* triclinic Li3Ni3FeO8 (No. 2): r²SCAN+U electron effective mass 2.90 m0
* (0 1 0)-oriented orthorhombic Sc6Ru5Si surface (No. 65), outermost layer Sc2RuSi, subsurface Sc2Ru2 and, on the other side, outermost layer Sc2Ru2, subsurface Sc2Ru2: r2SCAN meta-GGA average surface energy of the two slab faces 1.83 J m⁻², azimuthally averaged mean surface stress (tensile > 0) 1.9 N/m
* trigonal Sc2HfIr2 (No. 164), +0.75% uniaxial strain along [11-20]: rev-vdW-DF2 DOS within ~0.2 eV of E_F 0.589 states/eV per atom
* (0 0 1)-oriented monoclinic Ba6Ag2N surface (No. 14), outermost layer Ba, subsurface 2 Ag: r2SCAN meta-GGA electron work function 2.32 eV
* trigonal CdZn4S5 (No. 156): r2SCAN meta-GGA elastic tensor component C11 112 GPa, elastic tensor component C12 54.3 GPa, elastic tensor component C13 45.3 GPa, elastic tensor component C33 144 GPa, elastic tensor component C44 24.2 GPa, elastic tensor component C14 0.0 GPa
* orthorhombic MnCo6Al5 (No. 65): r2SCAN meta-GGA average second-order on-site IFC of Mn atoms 203 N/m, average second-order on-site IFC of Co atoms 186 N/m, average second-order on-site IFC of Al atoms 178 N/m
* tetragonal ScZrCuZn (No. 99): r2SCAN meta-GGA V/N 17.8 Å³ per atom
* monoclinic AmMoO5 (No. 14): r2SCAN meta-GGA number of electrons in occupied 2p states per O atom 4.7, band center ε_2p − E_VBM of occupied O states -3.01 eV
* monoclinic GdCBr (No. 12): r²SCAN+rVV10 ω_p 2.34 eV, root-mean-square Fermi velocity 4.05 ×10⁵ m/s, bulk resistivity × electron mean free path 38.5 ×10⁻¹⁶ Ω m², lowest plasma frequency ω_p 0.27 eV, maximum Drude plasma frequency 2.87 eV, resistivity × MFP along the best axis 24.8 ×10⁻¹⁶ Ω m²
* tetragonal InSnO2F (No. 99): r²SCAN+rVV10 switching energy barrier ΔE (upper limit) 340 meV per atom, upper bound on the ideal switching field 56.3 MV/cm, excess energy of the non-polar reference phase over the polar crystal 340 meV per atom
* (1 1 1)-oriented cubic Pd3In surface (No. 221), outermost layer Pd3In, subsurface Pd3In: r2SCAN meta-GGA electron work function 4.79 eV
* demicheleite-(Br) (BiSBr) (No. 62): r²SCAN+rVV10 K/μ 1.95, v_l 2.59 km/s, v_t 1.43 km/s, average sound speed v_avg 1.59 km/s, characteristic Debye temperature Θ 157 K, κ_L,min 0.33 W/(m·K)
* Si8BC8P (P3m1): HSE06 with spin-orbit coupling where it matters, averaged at 300 K, over all directions avg. m_h* at the HSE06 level 0.69 m0
* monoclinic C34H28CaN2O8P2 (No. 5): r²SCAN+rVV10 rigidity modulus 6.2 GPa, Young modulus 16.3 GPa, Poisson's ratio σ 0.32, theoretical density 1.52 g/cc, modulus of hydrostatic compression 13.9 GPa, universal anisotropy index A^U 5.3
* tetragonal La2RuCuC (No. 123): r2SCAN meta-GGA rigidity modulus 36.3 GPa, Young modulus 96.7 GPa, Poisson's ratio σ 0.33, theoretical density 6.95 g/cc, modulus of hydrostatic compression 91.8 GPa, universal anisotropy index A^U 5.3
* C4H8Cl3MoO2 (P-1): r²SCAN+rVV10 DOS effective mass m_d* of the conduction band 17 m0, effective conduction band density of states (300 K) 1.7e+21 cm⁻³, ΔE to next CB (same spin) 0.01 eV, valence band DOS mass 24 m0, VB effective density of states at 300 K 3e+21 cm⁻³, splitting between the top valence band and the next same-spin band 0.00 eV
* Co3Cu5 (P4/mmm): SCAN+rVV10 DOS within ~0.2 eV of E_F 0.539 states/eV per atom, spin polarisation in the vicinity of the Fermi level -48.46 %, maximum spin magnetic moment on a single atom 1.888 Bohr magnetons
* Au13Ge2 (P-1): r2SCAN meta-GGA V/N 18.2 Å³ per atom
* orthorhombic V6CrFe (No. 65): r2SCAN meta-GGA DOS at E_F 0.76 per eV per atom
* monoclinic LiMgHgF6 (No. 15): r2SCAN meta-GGA electron m* at 7° relative to [10−1] 9.7 m0, electron effective mass along [010] 13 m0, electron effective mass at 22° from the normal to the bc plane 18 m0
* orthorhombic PdBiSb (No. 31), Mössbauer signal from 121Sb nuclei: r²SCAN+rVV10 Sb isomer shift relative to InSb -1.10 mm/s, Sb quadrupole interaction eQV_zz -2.92 mm/s, principal component of the electric field gradient at the antimony site 6.67 ×10²¹ V/m², η_Q(Sb) 0.37
* rhombohedral Hf2V3Mn (No. 166): r2SCAN meta-GGA total magnetic moment per atom 0.27 μB/atom
* monoclinic HgIn4Te3 (No. 12): r2SCAN meta-GGA bulk elastic modulus 23 GPa
* monoclinic Cu3AsSe2S2 (No. 5): r2SCAN meta-GGA solar energy absorption of an opaque layer 66 %, VLT (10 nm film) 48 %, hyperbolic bandwidth 0.00 eV, interband ε_2 averaged over 800–2500 nm 14
* hexagonal Zr4C2AsSe (No. 187): GGA-PBEsol room-temperature resistivity 28.9 μΩ cm
* rhombohedral Ge6TiTe8 (No. 148): r²SCAN+rVV10 ΔH_f -0.12 eV atom⁻¹
* Rh2O3(II)-type Fe2O3 (No. 60): GGA-PBEsol total magnetic moment per atom 0.40 μB/atom; vs experiment: Fe2O3 (maghemite): saturation moment per atom 0.472 μB (powder)
* orthorhombic SiO2 (No. 20): r2SCAN meta-GGA valence-band separation E_v1 − E_v2 0.06 eV
* tetragonal InGeGaTe3 (No. 107): GGA-PBEsol (remark: without LO-TO splitting) maximum zone-center phonon frequency (no LO-TO splitting) 137 cm⁻¹
* hexagonal BaZnGa (No. 187): r2SCAN meta-GGA bulk elastic modulus 37 GPa
* monoclinic NH4VBP2O8(OH) (No. 14): r²SCAN+U absolute value of the nuclear quadrupole coupling constant of vanadium 10.4 MHz, highest NQR transition frequency for V 2.22 MHz, principal component of the electric field gradient at the boron site -0.25 ×10²¹ V/m², η_Q(B) 0.39, absolute value of the nuclear quadrupole coupling constant of boron 0.243 MHz, highest NQR transition frequency for B 0.124 MHz
* LuBiO3 (R3c): r2SCAN meta-GGA average electronic part of the relative permittivity 4.994, n_∞ (orientational average) 2.235, signed birefringence (n_ε − n_ω) -0.035